Computed values

## Ca3La2Pt2 [C2/m]
r²SCAN results
E_coh with spin-orbit coupling: 4.16 eV atom⁻¹

## Ca2TaN3 [Cmc21]
r²SCAN results
E_coh with spin-orbit coupling: 5.77 eV atom⁻¹

## TiTa3Nb [C2/m]
r²SCAN results
E_coh with spin-orbit coupling: 6.68 eV atom⁻¹

## HfNiIrAl [F-43m]
r²SCAN results
E_coh with spin-orbit coupling: 6.00 eV atom⁻¹

## CuTaF6 [C2/m]
r²SCAN+rVV10 results
E_coh with spin-orbit coupling: 5.06 eV atom⁻¹

## WNi14Al [P4/mmm]
r²SCAN results
E_coh with spin-orbit coupling: 4.79 eV atom⁻¹

## C14H10N2O4PtS4 [P-1]
r²SCAN+rVV10 results
E_coh with spin-orbit coupling: 5.09 eV atom⁻¹

## 1T-HfS2
r²SCAN+rVV10 results
E_coh with spin-orbit coupling: 5.95 eV atom⁻¹

## CaIr2P2 [P3_221]
r²SCAN results
E_coh with spin-orbit coupling: 5.33 eV atom⁻¹

## C10H21Cl2N3OPt [P-1]
r²SCAN+rVV10 results
E_coh with spin-orbit coupling: 4.26 eV atom⁻¹

## K2Ca2OsO6 [C2/m]
r²SCAN results
E_coh with spin-orbit coupling: 4.91 eV atom⁻¹

## La2NiPt4Si3 [P-4m2]
r²SCAN results
E_coh with spin-orbit coupling: 5.72 eV atom⁻¹

## K2CuPt2O6 [C2/m]
r²SCAN results
E_coh with spin-orbit coupling: 4.05 eV atom⁻¹